r2SCAN+rVV10 shifted to the HSE06 gap gives triclinic C17H10ClN3O2 (P-1, #2) a principal refractive index at 589 nm (24° from b) of 1.58, a refractive index for 589 nm light polarised at an angle of 28° to the a-axis of 2.02 and a n(589 nm) at 28° from c of 2.53.
r²SCAN predicts that tetragonal CuNi4Y2P3 (P-4m2, #115) has an imaginary part of the dielectric constant due to interband transitions at 3 eV of 11 and an imaginary part of the dielectric constant due to interband transitions at 5 eV of 8.9.
r²SCAN gives cubic Al3Co3Si4 (Im-3m, #229) a bulk modulus K of 160 GPa.
r2SCAN+rVV10 gives a film of YCuS2(001) on SnSe2(0001) a work of separation (WoS) of 0.33 J/m², a minimum atom–atom distance between film and substrate of 2.38 Å and an interfacial dipole of 0.06 eV.
r²SCAN gives cubic Zn4B6O12S (I-43m, #217) (remark: signs depend on the cell's orientation) a r41^ion of 0.74 pm/V.
r²SCAN gives BaMgGe (P4/nmm) a root-mean-square displacement of barium along the c axis at 298 K of 0.113 Å, a Ba RMS displacement ⊥ c at 298 K of 0.108 Å, a root-mean-square displacement of magnesium along the c axis at 298 K of 0.108 Å, a Mg RMS displacement ⊥ c at 298 K of 0.105 Å, a root-mean-square displacement of germanium along the c axis at 298 K of 0.105 Å and a Ge RMS displacement ⊥ c at 298 K of 0.095 Å.
r²SCAN predicts that tetragonal IrRuCaC2 (I-4m2, #119) has an interband ε2 averaged over 800–2500 nm of 11.
r²SCAN predicts that trigonal MoB3As5 (P3m1, #156) has a magnetic moment per atom of 0.0 μB/atom.
r²SCAN predicts that CdZn4Te4Se (Imm2) (remark: signs depend on the cell's orientation) has a SHG coefficient d31 of -51.4 pm/V, a SHG coefficient d32 of 47.9 pm/V and a SHG coefficient d33 of -0.80 pm/V.
r²SCAN predicts that monoclinic Al5CuSe8 (C2, #5) has a Fröhlich binding energy for holes of 52 meV and a large-polaron binding energy for electrons of 20 meV.
r²SCAN predicts that monoclinic ordered FeAs0.5P1.5 (Pm, #6) has an electron DOS effective mass of 2.2 m0, an effective density of states in the conduction band at 300 K of 8.3e+19 cm^-3, an energy offset of the second conduction band from the first of 0.32 eV, an effective mass of a hole (m*h) of 1.7 m0, a hole density-of-states effective mass of 2.8 m0 and a valence-band effective DOS at 300 K of 1.2e+20 cm^-3.
r2SCAN+rVV10 gives monoclinic Rb2Ge2Se5 (C2/c, #15) an atomic volume of 32 Å³ per atom.
r²SCAN gives tetragonal Mg5YCa4 (P4/mmm, #123) an atomic volume of 31 Å³ per atom.
r²SCAN predicts that tetragonal BiZn2Sr5 (I4/mcm, #140) (remark: metallic, and in good metals electrons carry most of the heat) has a ratio of bulk to shear moduli (K/G) of 3.01, a longitudinal sound velocity of 2.83 km/s, a sound velocity vT (shear mode) of 1.36 km/s, an average sound velocity of 1.53 km/s, a T_Debye of 137 K and an amorphous limit of the lattice thermal conductivity of 0.28 W/(m K).
r²SCAN predicts that orthorhombic Cu6Y2Sr2Ba2O13 (Fmm2, #42) has a ratio of bulk to shear moduli (K/G) of 2.19, a longitudinal sound velocity of 5.55 km/s, a sound velocity vT (shear mode) of 2.95 km/s, an average sound velocity of 3.30 km/s, a T_Debye of 411 K and an amorphous limit of the lattice thermal conductivity of 1.1 W/(m K).
r²SCAN predicts that V-phase Ni4Ti4Si7(301) surface (ISPIN = 1) has a vacuum work function of 4.7 eV.